We ran PBEsol on La2Co5IrRh4 in C2/m and found that its mean Ir–neighbor distance (8 nearest neighbors) is 2.596 Å and its mean Co–neighbor distance (8 nearest neighbors) is 2.528 Å.